Computed values

At the r2SCAN level, Ga2O3 [Pnma] (remark: doubtful: the cells may differ in a second way, such as a distortion that only some of them made, so their differences needn't come from the stated change) shows a volume of the conventional unit cell of 231.7 Å³ and a number of atoms in the cell of 20. At the PET-OMat-S (machine-learned potential) level, Fe2Al3 [P-3m1] (remark: not the ground state) shows a volume of the conventional unit cell (5 atoms) of 71.41 Å³. At the PET-OMat-S (machine-learned potential) level, LaScCo4Ni2C2 [I4/mmm] shows a volume of the unit cell (20 atoms) of 241.1 Å³. At the r2SCAN+rVV10 level, BeP2O4F4 [I4122] shows a conventional cell volume (88 atoms) of 2195 Å³. At the r2SCAN level, BiAlIrO6 [P-31c] shows a unit-cell volume of 218.0 Å³, a number of atoms in the cell of 18 and a volume per atom of 12.11 Å³. At the PBEsol level, AgLiIn2Te4 [Aem2] shows a volume of the unit cell of 1046 Å³, a number of atoms in the cell of 32 and a volume per atom of 32.67 Å³. At the PBEsol level, Ti3AlGe [Pm-3m] shows a volume of the unit cell of 99.02 Å³ and a number of formula units Z of 1. According to SevenNet-l3i5 (machine-learned potential), La2Mn3ZnGe4 [P-4m2] has a unit cell volume of 189.3 Å³ and a number of formula units Z of 1.